Computed values

* orthorhombic Sr<sub>2</sub>Pt<sub>3</sub> (Immm): r2SCAN meta-GGA CIELAB lightness 70, a* (CIELAB colour) 5, yellowness (b*) 0.00, metric chroma C*<sub>ab</sub> 5
* La3Pt4Sb4 (Immm): r2SCAN meta-GGA CIELAB lightness 72, a* (CIELAB colour) 2, yellowness (b*) 2, metric chroma C*<sub>ab</sub> 3
* CaGa3Ge (Cm): r2SCAN meta-GGA CIELAB lightness 82, a* (CIELAB colour) -1, yellowness (b*) 1, metric chroma C*<sub>ab</sub> 1
* monoclinic Ca<sub>5</sub>Ag<sub>2</sub>N<sub>2</sub> (C2/m): r²SCAN+rVV10 CIELAB lightness 73, a* (CIELAB colour) -3, yellowness (b*) 1, metric chroma C*<sub>ab</sub> 3